Simulation summary

crystal, space group, theory, result
InAlAsSb, Pmm2, PW91, volume of the unit cell 118.5 Å³; number of formula units Z 1; volume per atom 29.61 Å³
CuTa2P3F3, Cm, DFT (LDA), conventional cell volume (Z = 2) 275.4 Å³
Ta2VC3 (tantalum vanadium carbide), I4/mmm, DFT (PBE), conventional cell volume 127.8 Å³; number of formula units Z 2
In2PN, P-4m2, r²SCAN+D4, unit-cell volume 80.24 Å³; number of formula units Z 1
InTaSe4, P2/c, DFT (r2SCAN), unit-cell volume 299.5 Å³; number of formula units Z 2
Gd3Rh2B2N3, I4/mmm, DFT (r2SCAN), unit cell volume 269.8 Å³; number of atoms in the cell 20
ZrSSe, P3m1, rev-vdW-DF2, volume of the conventional unit cell 72.04 Å³; number of atoms in the cell 3
V-W compound V3W5, Im-3m, PET-OMAD-S (machine-learned potential), volume of the conventional unit cell 234.5 Å³; number of atoms in the cell 16